First-principles data

With r²SCAN, we obtain for Sc2Ni3Si5 (#72) an energy of formation of -0.73 eV/atom.
With r²SCAN+rVV10, we obtain for KW3Se9 (P1) an energy of formation of -0.55 eV/atom.
Calculations on NbOF3 (#63) with r²SCAN+rVV10 yield an energy of formation of -3.29 eV/atom.
Calculations on RbKPtC2 (#164) with r²SCAN yield an energy of formation of -0.16 eV/atom.
Calculations on RbBe2CN3 (#5) with r²SCAN+rVV10 yield an energy of formation of -0.83 eV/atom.
With GGA-PBE, we obtain for LaFe3P (#129) an energy of formation of -0.51 eV/atom.
With GGA-PBEsol, we obtain for HfSiC2 (#115) an energy of formation of 0.05 eV/atom.
Calculations on CoFe2S6 (Pnnm) with r²SCAN+rVV10 yield an energy of formation of -0.52 eV/atom.
Calculations on CaY2S4 (#122) with r²SCAN yield an energy of formation of -2.38 eV/atom.
Calculations on BaPt2Cd2 (#139) with r²SCAN yield an energy of formation of -0.65 eV/atom.
With r²SCAN, we obtain for Ti2CuAl (#156) an energy of formation of -0.10 eV/atom.
With r²SCAN, we obtain for NaTl2ScF6 (#225) an energy of formation of -3.12 eV/atom.